DFT results

- MgCd4Te3S2 in Cm: BEEF-vdW excess enthalpy over a mechanical mixture of Imm2 MgCd4Te5 and Imm2 MgCd4S5 35.61 meV/atom